GGA-PBEsol predicts that the (110) facet of Ge1 Nb1 in P213 has a work function of 4.68 eV. GGA-PBEsol gives Co1 H6 La1 in R-3m (-1.5% (0001) biaxial strain) a static permittivity of 26.7. r²SCAN predicts that CaAgO2 in Cmme has a nearest neighbours (Ag–O) of 2.12 Å and a nearest neighbours (Ca–O) of 2.32 Å. r²SCAN gives Ag5 Al2 Mg1 in I4/mmm an interband ε2 (0.5 eV) of 20, an interband ε2 (0.75 eV) of 12, an interband ε2 (1 eV) of 5.5, an interband ε2 (1.25 eV) of 12, an interband ε2 (1.5 eV) of 14 and an interband ε2 (2 eV) of 20. HSE gives a copper interstitial in antifluorite Be2C a transition level above valence band (+1/0) of 1.89 eV and a transition level below conduction band (+1/0) of 0.02 eV. r²SCAN gives Mg18In11 in Cm a resistivity times mean free path along worst axis of 23.6 ×10⁻¹⁶ Ω m². r²SCAN+rVV10 predicts that MgIn4SnSe8 in R3m has a states at the Fermi level of 0.27 per eV per atom. r²SCAN gives B1 Ni2 Rh1 Y1 in P4/mmm an elastic constant (C11) of 262 GPa, an elastic constant (C12) of 126 GPa, an elastic constant (C13) of 105 GPa, an elastic constant (C33) of 328 GPa, an elastic constant (C44) of 13.5 GPa and an elastic constant (C66) of 26.1 GPa. r²SCAN predicts that Cu2 Ir1 Mg4 in R-3m has a unscreened plasma energy of free electrons of 5.52 eV, a least unscreened plasma energy over polarisations of 4.89 eV, a lowest plasmon of 12.18 eV, a plasmonic quality −ε1/ε2 at 633 nm of 0.18, a sunlight absorbed by an opaque piece of 33 % and a daylight through a 10 nm film of 21 %. r²SCAN+rVV10 predicts that amorphous 80TeO2·20Li2O (remark: a learned potential made the glass) has a Cahill-Pohl minimum thermal conductivity at 300 K of 0.57 W/(m K), a Cahill-Pohl minimum thermal conductivity at high temperature of 0.59 W/(m K), a longitudinal speed of sound of 3.10 km/s and a transverse speed of sound of 1.69 km/s. the study of doping limits (r²SCAN, against HSE06's band edges) predicts that Ca2 O10 Si2 Ti1 Zr1 in P-1 has a n-type doping limit below the conduction-band bottom of 0.02 eV. MACE-MPA-0 (machine-learned potential) predicts that Bi2 O2 Te1 in I4/mmm has a lowest optical phonon at the zone centre (negative if imaginary) of 34.69 cm⁻¹. HSE gives the (110) surface of HoPO4 in I41/amd (ending in 2 O over HoP, from the bulk band edges) (remark: 4f levels left out) a surface electron affinity of 1.03 eV. r²SCAN+rVV10 predicts that a hexagonal indium nitride (11-20)/half-Heusler LiAlGe (110) junction has a work of separation of 1.48 J/m², a shortest distance across of 1.84 Å and an interface dipole of 0.75 eV. LDA predicts that a sheet of Re1 S3 Se1 W1 (remark: doubtful: it includes the strain energy of another functional's geometry) has an energy of formation of -0.60 eV per atom. r²SCAN+U predicts that Ba2 Ca1 Fe1 O6 in Fm-3m (remark: without LO-TO splitting) has a top optical phonon of 679 cm⁻¹. r²SCAN gives Au2 Ga1 Mg7 in P3m1 a states at the Fermi level per eV per atom of its element (Au 5d) of 0.030, a states at the Fermi level per eV per atom of its element (Ga 4s) of 0.035 and a states at the Fermi level per eV per atom of its element (Ga 4p) of 0.60. HSE gives C3H3N3O2 in P21/c a computed least direct gap of 3.39 eV and a computed band gap with spin-orbit coupling of 3.38 eV. r²SCAN+U shifted to the HSE06 gap gives Cd1 Co2 F8 Zn1 in Cmmm a refractive index at long wavelengths of 1.54, an electronic permittivity of 2.38, a refractive index at 589 nm of 1.55, a birefringence at long wavelengths of 0.026, a birefringence at 589 nm of 0.027 and a Abbe number of 63. r²SCAN predicts that Fe2Al in Cmcm has an elastic constant (C11) of 158 GPa, an elastic constant (C12) of 149 GPa, an elastic constant (C13) of 135 GPa, an elastic constant (C22) of 248 GPa, an elastic constant (C23) of 52.9 GPa and an elastic constant (C33) of 231 GPa. r²SCAN+SOC gives Ag1 As1 Cl6 Rb1 in C2 (same cell size and shape as KAgAsCl6) (remark: doubtful: the average over energy may be far from the value at the Fermi level itself, and can even change the other way) a density of states within about 0.2 eV of the Fermi level of 0.557 states/eV per atom. r²SCAN+rVV10 gives RbKUS4 in Cmcm a mean Bader basin volume (Rb) of 28.6 Å³, a mean Bader basin volume (K) of 23.3 Å³, a mean Bader basin volume (U) of 17.1 Å³ and a mean Bader basin volume (S) of 34.6 Å³. GGA-PBEsol predicts that Cu1 Ni1 Ru1 in P4mm (same cell size and shape as CoNiCu) has a lowest optical phonon at the zone centre (negative if imaginary) of 103.5 cm⁻¹. r²SCAN gives rock-salt PrN in Fm-3m a bulk modulus of 142 GPa. r²SCAN + spin-orbit coupling predicts that holes in In2Si2O7 in C2/m (remark: The holes are so heavy that they may hop rather than move in bands, which the calculation assumes) has a Seebeck coefficient at 300 K (doping 1e+18 per cm³) of 822 μV/K, a Seebeck coefficient at 300 K (doping 1e+19 per cm³) of 623 μV/K, a Seebeck coefficient at 300 K (doping 1e+20 per cm³) of 425 μV/K and a Seebeck coefficient at 300 K (doping 1e+21 per cm³) of 229 μV/K. r²SCAN+rVV10 gives As1 Cs1 H2 in Pmmn a quadrupole coupling size (As) of 243 MHz, a highest NQR line (As) of 129 MHz, a field gradient Vzz (H) of 1.44 ×10²¹ V/m², a field gradient's asymmetry (H) of 0.18, a quadrupole coupling size (H) of 0.100 MHz and a highest NQR line (H) of 0.079 MHz. r²SCAN+rVV10 gives Ga2 Se4 Yb1 in Cccm a shear modulus of 24.7 GPa, a Young's modulus of 62.2 GPa, a Poisson ratio of 0.26, a density of 6.10 g/cm³, a hydrostatic bulk modulus of 41.4 GPa and a universal anisotropy index of 0.84. r²SCAN predicts that Bi1 Mg2 Pd1 in P4/mmm has an interband ε2 (3 eV) of 5.6 and an interband ε2 (5 eV) of 5.2. r²SCAN predicts that Zr2FeIn in P4/mmm has a resistivity times mean free path along worst axis of 22.0 ×10⁻¹⁶ Ω m² and a spin polarisation of current of 45 %. r²SCAN+rVV10 predicts that Br6 Gd1 Li1 Rb2 in Fm-3m has an energy of formation of -2.02 eV per atom. r²SCAN+rVV10 with HSE06 band edges predicts that P42/mnm MoO2(101) on R-3c InBO3(10-11), fit 2 (remark: this method failed a lab check: a barrier's change between two metals on one substrate) has an electron barrier of 0.727 eV and a hole barrier of 4.03 eV. GGA-PBEsol predicts that a zinc dopant on a silver site (site 2 of 2) in Ag3 Nb1 Se2 Te2 in Cmm2 (1 in every 12 substituted) has a substitution energy of 0.25 eV.